## Lu2Si2O7 [C2/m], at 4.5 GPa
HSE06+BSE results
remark: doubtful
binding energy of the lowest direct exciton: 1.137 eV
energy of the lowest bright exciton: 5.473 eV
refractive index at 589 nm with excitons: 1.847
measured: Lu2Si2O7 (C2/m): refractive index = 1.74 (Ce-doped)

## Ca₂HFBr₂ [No. 115]
HSE06+BSE results
binding energy of the lowest direct exciton: 0.820 eV
energy of the lowest bright exciton: 4.783 eV
refractive index at 589 nm with excitons: 1.922